Simulation summary

Calculations on YAgO2 in R-3m with HSE06 yield a cell volume V (hexagonal axes) of 198.1 Å³ and a number of formula units Z of 3.
With r2SCAN+D3(BJ), we obtain for HfTiTa2Se2Te6 in P1 a cell volume V (12 atoms) of 321.0 Å³.